Calculated properties

1. cubic MgZrCo4 [F-43m]: rVV10 theoretical electronic band gap 0.0 eV
2. rhombohedral NaY12Zr2MoO24 [R-3]: r²SCAN theoretical electronic band gap 2.1 eV
3. orthorhombic Ni4Pd [Immm]: r²SCAN theoretical electronic band gap 0.0 eV
4. stannite Cu2HgGeTe4 [I-42m]: HSE theoretical electronic band gap 0.4 eV
5. rhombohedral Eu3Cu2Se4 [R-3m]: HSE theoretical electronic band gap 1.1 eV
6. β-beryllium oxide: GW (G₀W₀@HSE06) theoretical electronic band gap 10.6 eV; vs measured: BeO (P63mc): band gap = 10.4 eV
7. cubic NaAg3TiS4 [P-43m]: HSE theoretical electronic band gap 2.5 eV
8. triclinic CuCdCl4·4H2O [P-1]: r²SCAN+rVV10 theoretical electronic band gap 1.5 eV
9. orthorhombic calcium erbium sulfide [Pnma]: HSE (remark: 4f levels left out) theoretical electronic band gap 2.4 eV
10. geikielite (magnesium titanate) [R-3], -3.6% uniaxial strain along [1-100], other dimensions held: r²SCAN theoretical electronic band gap 4.0 eV; vs measured: unstrained MgTiO3 (geikielite, R-3): band gap = 3.7 eV
11. trigonal ThCu2P2 [P-3m1]: TM theoretical electronic band gap 0.0 eV
12. cubic LiRhIn2 [Fm-3m]: r²SCAN theoretical electronic band gap 0.0 eV
13. Mn8C3N [C2/m]: HSE (remark: doubtful) theoretical electronic band gap 0.0 eV
14. monoclinic Pt3TeS5 [Cm], -3% uniaxial strain along [010]: HSE06+D3(BJ) (remark: doubtful: the gap is so narrow that the bands may be crossed or inverted) theoretical electronic band gap 0.1 eV
15. RbFeBr3 [P-1]: HSE theoretical electronic band gap 3.9 eV
16. columbite calcium metaniobate: HSE theoretical electronic band gap 5.3 eV
17. monoclinic MgSnF4 [C2]: HSE theoretical electronic band gap 4.5 eV
18. Pd2PtGe [P4/mmm]: HSE theoretical electronic band gap 0.0 eV
19. trigonal ZrNbC [P3m1], 3 + 3 superlattice: LDA theoretical electronic band gap 0.0 eV
20. monoclinic CsYSeS [P21/m]: HSE theoretical electronic band gap 2.8 eV
21. trigonal Ge8SiC7 [P3m1], at 2 GPa: GFN1-xTB (tight binding) theoretical electronic band gap 0.0 eV
22. triclinic C8H6BrIN2O3 [P-1]: HSE theoretical electronic band gap 2.8 eV
23. K2ZnMnF6 [Fm-3m]: HSE theoretical electronic band gap 4.6 eV
24. triclinic TlTeS [P1], +0.75% biaxial strain in the (001) plane: HSE theoretical electronic band gap 1.7 eV